First-principles data

Formula & Space group & Method & Theoretical band gap [eV] \\
\hline
calcium palladium vanadium oxide (CaPdVO$_{5}$) & P$\bar{1}$ & HSE & 1.08 \\